Computed values

* ordered Sc₀.₈Ga₀.₂N(010) surface (space group Immm), 8.9 Å film: r2SCAN surface electron affinity 3.00 eV
* Al₆MoTi (space group P4/mmm): r2SCAN Ti 3d partial density of states at the Fermi level per eV per Ti atom 0.83, Mo 4d partial density of states at the Fermi level per eV per Mo atom 0.35, Al 3p partial density of states at the Fermi level per eV per Al atom 0.083
* In₆PdSr (space group P4/mmm): r2SCAN ⟨q_Bader⟩(Sr) 1.39 e, ⟨q_Bader⟩(Pd) -0.88 e, ⟨q_Bader⟩(In) -0.09 e
* Cu₂S₃SeSiZn (space group Cm), holes in the valence band: HSE06+SOC absolute Seebeck coefficient S(T = 600 K) at doping level N = 1e+18 cm⁻³ 676 μV/K, absolute Seebeck coefficient S(T = 600 K) at doping level N = 1e+19 cm⁻³ 479 μV/K, absolute Seebeck coefficient S(T = 600 K) at doping level N = 1e+20 cm⁻³ 294 μV/K, absolute Seebeck coefficient S(T = 600 K) at doping level N = 1e+21 cm⁻³ 148 μV/K
* Os₂Si₂Tb (space group I4/mmm), Tb 3d level, reference: terbium, in space group 194: r2SCAN core-level shift 0.39 eV, core-level binding energy shift due to initial-state effects -0.26 eV, screening contribution to the core-level shift 0.66 eV
* Fe₂RhV (space group P4/mmm): r2SCAN V 3d partial density of states at the Fermi level per eV per V atom 0.72, Fe 3d partial density of states at the Fermi level per eV per Fe atom 0.76, Rh 4d partial density of states at the Fermi level per eV per Rh atom 0.38
* Br₄GdNa (space group P1̄): r2SCAN+rVV10 Θ_CW 0.37 K
* MgMo2O4 (space group Fd-3m): r2SCAN+U magnetic moment 0.00 μB per atom
* Ni in the Al matrix (T = 800 K): r2SCAN intergranular segregation free energy -0.639 eV, segregation energy at the most favorable site -0.988 eV, volume change per solute atom -9.05 Å³
* CrEuO₆Te (space group P3̄1c), at 300 K: r2SCAN κ_L ∥ a (within one 100 nm grain) 6.4 W/m-K, b-axis κ_ph within one 100 nm crystallite 6.4 W/m-K, intragranular κ_lat along the c axis (grain size 100 nm) 4.8 W/m-K
* AlBa₂MgPd₂ (space group Ibam): r2SCAN+rVV10 NN Pd–Al separation 2.55 Å, NN Mg–Pd separation 2.71 Å, NN Ba–Pd separation 3.22 Å
* CaCr₂HfO₆ (space group R3): r2SCAN+U C11 331 GPa, C12 159 GPa, C13 113 GPa, C33 214 GPa, C44 99.1 GPa, C14 -8.1 GPa